DFT results

According to r2SCAN+rVV10, ZrO2-SiO2-TiO2 glass (molar ratio 58:23:19) (remark: a learned potential made the glass) has a mean Born effective charge of oxygen of -2.35 e, a mean Born effective charge of silicon of 3.70 e, a mean Born effective charge of titanium of 4.64 e and a mean Born effective charge of zirconium of 5.11 e.